Computed values

r2SCAN meta-GGA predicts that cubic spinel zinc gallium oxide has a zz component of the Zn electric-field-gradient tensor in its principal axis system of 0.00 ×10²¹ V/m², a zz component of the Ga electric-field-gradient tensor in its principal axis system of -1.99 ×10²¹ V/m², an asymmetry parameter of the electric field gradient at Ga of 0.00, a magnitude of the Ga quadrupole coupling constant of 8.23 MHz, a highest nuclear quadrupole resonance frequency of gallium of 4.11 MHz and a zz component of the O electric-field-gradient tensor in its principal axis system of 1.35 ×10²¹ V/m².
r2SCAN meta-GGA predicts that Sc3SbSe2 [C2/c] has a G-modulus of 46 GPa and an E of 116 GPa.